Calculated properties

1. monoclinic HfO2 in P21/c, complex formed by a Sn dopant on a Hf site and a C dopant on an O site: r²SCAN (remark: some electrons of C_O–Sn_Hf(-4) may be the host's own) transition level (4-/2-) above E_v 4.77 eV